DFT results

| crystal | space group | case | functional | computed energy band gap [eV] | expt. |
|---|---|---|---|---|---|
| Cs2LiCr(CN)6 | P21/c | - | DFT-HSE06 | 4.68 | - |
| rock-salt BaO | - | at 4 GPa | PBEsol+D3(BJ) | 1.66 | BaO (NaCl structure, Fm-3m) at ambient pressure: band gap 3.98 eV (2 K, direct, at X) |
| AlGa | P-1, triclinic | - | DFT-r2SCAN | 0.00 | - |
| Cd2Se2SnTe2 | P2, monoclinic | at 6 GPa | DFT-HSE06 | 0.90 | - |